Formula & Symmetry & Case & Theory & Volume in LDA [Å³ per atom] & Formation energy in LDA [eV per atom] & Largest moment on an atom in LDA [μB] \\
\hline
SnFe$_{4}$Ti$_{2}$Si & No. 123 & compare: mixture & LDA & 11.85 & -0.526 & 0.00 \\